With spin-polarised G0W0@HSE06 (with r2SCAN+U's spin-orbit coupling added), we obtain for CuV₂O₆ (copper metavanadate) (space group P1̄) a splitting of the conduction edge between the spins by G0W0 from HSE06 with spin-orbit coupling of 0.38 eV, a band gap by G0W0 from HSE06 with spin-orbit coupling of 4.05 eV and a margin from the conduction edge up to the lowest empty d level by G0W0 from HSE06 with spin-orbit coupling of 0.00 eV.